Computed values

formula & space group & case & functional & result \\
\hline
Ru2SrS4O2 & C2, monoclinic & -1% biaxial strain in the (001) plane & GGA-PBEsol & average DOS within approximately ±0.2 eV of the Fermi level 0.496 states/eV per atom; energy difference ΔE with respect to the unstrained lattice 1.841 meV/atom; average in-plane stress (σ_xx + σ_yy)/2 (tensile > 0) -1.578 GPa \\
GaCdAgTe3 & C222, orthorhombic & - & HSE & computed minimum direct band gap 0.94 eV \\